According to r2SCAN+SOC, Ba4TiAs4 (P-43n) has a r²SCAN bandgap including SOC of 1.25 eV.

At the HSE06 hybrid DFT level, IrPd5As (P4/mmm) shows a near-Fermi-level density of states (DOS, window half-width ≈ 0.2 eV) of 0.410 states/eV per atom, a degree of spin polarisation around EF of -2.12 % and a largest atomic spin magnetic moment of 1.360 μB.

According to r2SCAN meta-GGA, VHfGe (P4/nmm, No. 129) has a formation energy of -0.7 eV per atom.

According to PET-OMat-S (machine-learned potential), MoNb2TiN4 (P3m1, No. 156) has a minimum optical phonon frequency ω_min at the Γ point (imaginary modes negative) of 121.2 cm-1.

At the r2SCAN meta-GGA level, the (023) face of Zr2MgO5 (Cmcm, No. 63) shows a surface energy per unit area of 1.1 J m⁻².

At the r2SCAN+U level, Cr4Y3LaO12 (Pm, No. 6) shows a C11 of 324 GPa, a C12 of 124 GPa, a C13 of 162 GPa, a C22 of 351 GPa, a C23 of 123 GPa and a C33 of 312 GPa.

At the r2SCAN with HSE06 band edges level, Zr on In's site in bixbyite In2O3 (Ia-3) (site 24d at 0.28 0 0.25, in the growth that favours it most) (remark: further charges may be stable; Its formation energy is below zero at every Fermi level, so either the crystal takes up this defect in bulk, or a competing phase that would limit it isn't listed) shows a ΔHf (EF = E_VBM + Eg/2) of -1.52 eV.

According to r2SCAN meta-GGA, SrZn2N2 (C2/m) has a distance between the nearest zinc and nitrogen atoms of 2.01 angstrom and a distance between the nearest strontium and nitrogen atoms of 2.62 angstrom.

According to r2SCAN meta-GGA, Ca5Pd6Sn6 (Im-3m) has an unscreened intraband plasma energy of 3.90 eV, a first (lowest) plasmon energy of 12.58 eV, a fraction of incident sunlight absorbed by an opaque specimen of 49 %, a luminous transmittance of a 10 nm thick film of 28 % and an interband ε2 averaged over 800–2500 nm of 14.

According to r2SCAN meta-GGA, SnGa3In3 (P6_3/m, No. 176) has an average Bader volume per In atom of 24.6 Å^3, an average Bader volume per Ga atom of 20.6 Å^3 and an average Bader volume per Sn atom of 27.4 Å^3.

At the r2SCAN meta-GGA level, ScInGa2 (P4/mmm) shows a C11 of 122 GPa, a C12 of 53.1 GPa, a C13 of 46.5 GPa, a C33 of 147 GPa, a C44 of 26.5 GPa and a C66 of 33.8 GPa.

At the r2SCAN+rVV10 level, Pnma Ir3Si4(100) on Pnma SrHfO3(010), fit 2 (remark: this method failed a lab check: work of separation) shows a work of separation of 1.81 J m⁻².